[Boltzmann equation in PET-MAD, on a structure that the potential relaxed and DFT didn't] K3InSb2 in Ibam, temperature: 300: relative coherence contribution to the lattice thermal conductivity at 300 K (BTE, machine-learned potential) = 21.00 %, fractional four-phonon scattering rate Γ_4/Γ_tot of heat-carrying phonons at 300 K from the Boltzmann transport equation (BTE) using an ML interatomic potential = 16.0 %, MLIP-BTE mean free path Λ_50 at 50% thermal conductivity accumulation at 300 K = 8.6 nm, MLIP lattice thermal conductivity in the a direction at 300 K from the phonon BTE = 0.59 W/(m K), lattice thermal conductivity along the b axis at 300 K from the Boltzmann transport equation with a machine-learning potential = 0.44 W/(m K), lattice thermal conductivity along [001] at 300 K obtained by solving the BTE with MLIP force constants = 0.62 W/(m K)